| Formula | Symmetry | System | Method | Remark | Result |
|---|---|---|---|---|---|
| NbPd₃(001)/PbBrF(001) junction | - | - | r²SCAN+rVV10 | - | minimum interfacial distance 2.74 Å; dipole potential step across the interface 0.0835 eV |
| K4CdCl6 | R-3c | -1.5% biaxial strain in the (0001) plane | HSE06 | - | theoretical lowest direct bandgap 5.568 eV; E_strain 1.735 meV atom⁻¹; average in-plane normal stress (+ tensile, − compressive) -0.527 GPa |
| MgK₆H₈ | #225 | - | r²SCAN | - | formation energy relative to the convex hull 43 meV atom⁻¹; crystal binding energy relative to isolated atoms 1.98 eV atom⁻¹; D_calc 1.40 g cm⁻³ |
| K₃BAs₂ | #15 | Ba_K, Wyckoff position 8f (0.2, 0.45, 0.98), at the chemical potential limit most favorable to the defect | r²SCAN+rVV10 with HSE06 band edges | further charges may be stable | energy of defect formation with the Fermi level at the gap centre 1.56 eV |
| SnHgCuAgTe₄ | #82 | - | r²SCAN+rVV10 | - | atomic volume 31.4 Å^3/atom |
| Mo₄Ta₃Hf | #123 | - | PBEsol | - | density of states N(E) averaged over approximately E_F ± 0.2 eV 0.911 states/eV per atom |
| ReW₂C₃ | #190 | - | PBEsol | - | D_calc 16.13 g cm⁻³; decomposition energy ΔE_d (compound minus competing phases) 29 meV atom⁻¹; density of states at the Fermi level 0.24 per eV per atom |
| Zn₄AuPd₅ | #123 | - | r²SCAN | - | reflectance at a wavelength of 450 nm 50 %; reflectance at a wavelength of 550 nm 56 %; reflectance at a wavelength of 633 nm 64 %; reflectance at a wavelength of 650 nm 65 % |
| PtS2F2 | C2/m | - | r²SCAN+rVV10 | - | lattice parameter b 3.135 Å; D_calc 5.284 g cm⁻³; average distance from each atom to its closest neighbor 1.966 Å; ∠(a, c) of the conventional cell 108.2 °; shortest bond length from Pt to its first coordination sphere 2.023 Å; distance from platinum to the furthest atom in its first coordination sphere 2.023 Å |
| Pd₇W | #139 | under 6 GPa | PBEsol | - | density of states N(E) averaged over approximately E_F ± 0.2 eV 0.715 states/eV per atom |
| InLaS₃ | #62 | calculated at 300 K | r²SCAN | - | median mean free path of heat carriers 17 nm; median velocity of the phonons responsible for heat conduction 2.4 km/s; median relaxation time of heat-carrying phonons 6.3 ps |
| Cu(001) on MoSi₂(101) (molybdenum disilicide structure) | - | - | r²SCAN+rVV10 | - | reversible work per unit area to separate the interface into two free surfaces 3.29 J m-2; work of adhesion W_ad (at most 2γ_metal) 3.29 J m-2; contact angle θ 51 °; film–substrate separation 1.73 Å |